barium lanthanum copper telluride (BaLaCuTe₃) (#62)
functional: HSE06
N_v*K* (electrons, HSE06): 1.1
effective mass m* of electrons along the axis of smallest mass from the HSE06 hybrid functional: 0.29 m_e
largest principal electron effective mass (HSE06): 0.74 m_e
min[E_CB2(k) − E_CB1(k)] for k near the CBM (HSE06): 0.37 eV
assured n-type complexity factor calculated with the HSE06 hybrid functional: 1.1
assured m*_DOS,e (HSE06): 0.52 m_e

PtS (P42/mmc)
functional: HSE06
N_v*K* (electrons, HSE06): 4.5
effective mass m* of electrons along the axis of smallest mass from the HSE06 hybrid functional: 0.24 m_e
largest principal electron effective mass (HSE06): 0.47 m_e
min[E_CB2(k) − E_CB1(k)] for k near the CBM (HSE06): 1.56 eV
assured n-type complexity factor calculated with the HSE06 hybrid functional: 4.5
assured m*_DOS,e (HSE06): 0.96 m_e